At the r²SCAN level, Y₃TiCo₈ (R3m, rhombohedral) (remark: doubtful; another spin order may be lower) shows a magnetic moment of 7.40 μB/formula unit.
According to HSE06+D3, YSbBr6 (P312) has a net magnetic moment of 0.00 μB/formula unit.
At the LDA (VWN) level, MnS2 (R-3m) (remark: other calculations of this phase find no net moment) shows a total spin moment of 2.89 μB per formula unit.
According to r²SCAN, GdOF (Cm) (remark: the magnetic order is undecided) has a total magnetic moment of 0.00 μB per formula unit.
At the r²SCAN+rVV10 level, Ag₂Bi₂US₆ (C2/m, monoclinic) shows a magnetic moment per formula unit of 0.00 μB.
According to r²SCAN, Y₃Al (Pm-3m, cubic) has a total spin moment per formula unit of 1.43 μB.
According to WC, Sm2Rh6BC (Fm-3m) (remark: another spin order may be lower) has a total spin moment of 10.04 μB per formula unit.
At the r²SCAN level, NbPt5 (Cmmm) shows a total magnetic moment of 0.00 μB per formula unit.
At the rev-vdW-DF2 level, Li₂Ni₃F₈ (R-3m, rhombohedral) shows a total spin moment of 6.00 μB per formula unit.
According to r²SCAN, CrMnPBi (P3m1) (remark: another spin order may be lower) has a net magnetic moment of 5.70 μB per formula unit.
According to r²SCAN+U, MnV₂O₅ (Cmcm, orthorhombic) has a magnetic moment of 0.00 μB per formula unit.
At the r²SCAN level, NiPO4 (I41md) (remark: another spin order may be lower) shows a net magnetic moment of 1.00 μB per formula unit.
At the GGA-PBE level, LaVGe₃ (P6₃/mmc, hexagonal) shows a total magnetic moment per formula unit of 0.00 μB.
According to r²SCAN+U, K₂Mn(CO₃)₂ (R-3m, rhombohedral) has a total spin moment per formula unit of 0.00 μB.
At the r²SCAN+rVV10 level, TcO(SeO₃) (C2/m, monoclinic) shows a magnetic moment of 0.00 μB per formula unit.
According to rev-vdW-DF2, La2RuAlO6 (P4/mmm) has a magnetic moment of 0.40 μB/formula unit.